First-principles data

formula & symmetry & functional & 4p-projected electron count per Ge site in the occupied bands & Ge 4p-band center vs. EF (occupied states) [eV] \\
\hline
La2Pt4InGe3 (lanthanum platinum indium germanide) & #115 & r2SCAN & 2.8 & -3.75 \\